Compound & Space group & Method & Remark & Result \\
\hline
Mg2PtZn6 & C2/m & r²SCAN & - & E_hull 67 meV atom⁻¹; cohesive energy 2.25 eV atom⁻¹; density of states at the Fermi level 0.26 per eV per atom; bare electronic specific heat coefficient γ 5.58 mJ/(mol K²); ρ 7.40 g/cm^3; formation enthalpy with spin-orbit coupling -0.255 eV atom⁻¹ \\
PdPt9V2 & P4/mmm & r²SCAN & - & E_hull 0.0 meV atom⁻¹; cohesive energy 5.78 eV atom⁻¹; density of states at the Fermi level 0.94 per eV per atom; bare electronic specific heat coefficient γ 26.5 mJ/(mol K²); ρ 18.27 g/cm^3; formation enthalpy with spin-orbit coupling -0.382 eV atom⁻¹ \\
Ti2VZnN & P4/mmm & r²SCAN & - & E_hull 40 meV atom⁻¹; cohesive energy 4.96 eV atom⁻¹; density of states at the Fermi level 0.28 per eV per atom; bare electronic specific heat coefficient γ 3.25 mJ/(mol K²); ρ 5.68 g/cm^3 \\
Ca2IrSi2 & P4/mbm & r²SCAN & - & E_hull 102 meV atom⁻¹; cohesive energy 4.82 eV atom⁻¹; density of states at the Fermi level 0.31 per eV per atom; bare electronic specific heat coefficient γ 3.70 mJ/(mol K²); ρ 5.63 g/cm^3; formation enthalpy with spin-orbit coupling -0.691 eV atom⁻¹ \\
Ba3Ga3Ir2 & Cmcm & r²SCAN & - & E_hull 39 meV atom⁻¹; cohesive energy 4.12 eV atom⁻¹; density of states at the Fermi level 0.58 per eV per atom; bare electronic specific heat coefficient γ 10.96 mJ/(mol K²); ρ 7.72 g/cm^3; formation enthalpy with spin-orbit coupling -0.497 eV atom⁻¹ \\
Sr2Pd2Zn3 & C2/m & r²SCAN & - & E_hull 3 meV atom⁻¹; cohesive energy 2.84 eV atom⁻¹; density of states at the Fermi level 0.44 per eV per atom; bare electronic specific heat coefficient γ 7.28 mJ/(mol K²); ρ 6.36 g/cm^3 \\
Mg2SnZr & P4/mmm & r²SCAN & - & E_hull 18 meV atom⁻¹; cohesive energy 3.41 eV atom⁻¹; density of states at the Fermi level 0.37 per eV per atom; bare electronic specific heat coefficient γ 3.44 mJ/(mol K²); ρ 5.06 g/cm^3; formation enthalpy with spin-orbit coupling -0.314 eV atom⁻¹ \\
N6Sc2YZr3 & C2/m & r²SCAN & - & E_hull 26 meV atom⁻¹; cohesive energy 6.87 eV atom⁻¹; density of states at the Fermi level 0.25 per eV per atom; bare electronic specific heat coefficient γ 7.0 mJ/(mol K²); ρ 6.08 g/cm^3 \\
Mg3NiIr2In3 & P-62m & r²SCAN & - & E_hull 73 meV atom⁻¹; cohesive energy 3.75 eV atom⁻¹; density of states at the Fermi level 0.40 per eV per atom; bare electronic specific heat coefficient γ 8.46 mJ/(mol K²); ρ 9.15 g/cm^3; formation enthalpy with spin-orbit coupling -0.272 eV atom⁻¹ \\
GaHf4S8 & R-3m & r²SCAN & - & E_hull 57 meV atom⁻¹; cohesive energy 5.60 eV atom⁻¹; density of states at the Fermi level 0.32 per eV per atom; bare electronic specific heat coefficient γ 9.6 mJ/(mol K²); ρ 5.44 g/cm^3; formation enthalpy with spin-orbit coupling -1.606 eV atom⁻¹ \\
Al2Au2Sn & I4/mmm & r²SCAN & - & E_hull 124 meV atom⁻¹; cohesive energy 3.68 eV atom⁻¹; density of states at the Fermi level 0.38 per eV per atom; bare electronic specific heat coefficient γ 4.50 mJ/(mol K²); ρ 9.67 g/cm^3; formation enthalpy with spin-orbit coupling -0.242 eV atom⁻¹ \\
InIrTb4 & F-43m & r²SCAN & 4f levels left out & E_hull 0.0 meV atom⁻¹; density of states at the Fermi level 0.61 per eV per atom; bare electronic specific heat coefficient γ 8.64 mJ/(mol K²); ρ 9.82 g/cm^3; formation enthalpy with spin-orbit coupling -0.688 eV atom⁻¹ \\
HfMoNb & Imma & r²SCAN & - & E_hull 5 meV atom⁻¹; cohesive energy 6.23 eV atom⁻¹; density of states at the Fermi level 0.92 per eV per atom; bare electronic specific heat coefficient γ 6.54 mJ/(mol K²); ρ 10.81 g/cm^3; formation enthalpy with spin-orbit coupling -0.094 eV atom⁻¹ \\
MgPdSn & P-62m & r²SCAN & - & E_hull 31 meV atom⁻¹; cohesive energy 3.54 eV atom⁻¹; density of states at the Fermi level 0.28 per eV per atom; bare electronic specific heat coefficient γ 2.01 mJ/(mol K²); ρ 7.31 g/cm^3; formation enthalpy with spin-orbit coupling -0.516 eV atom⁻¹ \\
MgTi2 & Cmcm & r²SCAN & - & E_hull 71 meV atom⁻¹; cohesive energy 3.62 eV atom⁻¹; density of states at the Fermi level 0.44 per eV per atom; bare electronic specific heat coefficient γ 3.12 mJ/(mol K²); ρ 3.53 g/cm^3 \\
Ag4Cu & P4/nmm & r²SCAN & - & E_hull 32 meV atom⁻¹; cohesive energy 3.04 eV atom⁻¹; density of states at the Fermi level 0.26 per eV per atom; bare electronic specific heat coefficient γ 3.10 mJ/(mol K²); ρ 10.2 g/cm^3 \\